When uranium nickel antimonide (UNiSb2) in P4/nmm, no. 129 is calculated with DFT (LDA) (remark: not the ground state), the unit cell volume is 160.8 Å³, the number of atoms in the cell is 8 and the volume per atom is 20.10 Å³.
When palladium silver gold oxide (Pd3Ag2AuO6) in P2/m, no. 10 is calculated with HISS, the conventional cell volume is 162.2 Å³, the number of formula units Z is 1 and the volume per atom is 13.51 Å³.
We ran DFT-r2SCAN on gallium aluminum nitride (GaAlN2) in Cm, no. 8 and found that its unit cell volume is 261.8 Å³ and its number of formula units Z is 6.
When infinite-layer CaCuO2 is calculated with MS-PBEl, the volume of the unit cell (Z = 1) is 48.43 Å³.